Calculated properties

compound & symmetry & method & calculated least direct gap [eV] \\
\hline
Ca$_2$W$_3$O$_8$ & Cm, monoclinic & r2SCAN+U & 1.97 \\
Sr2FeRuO6 & C2/m & HSE06 & 2.41 \\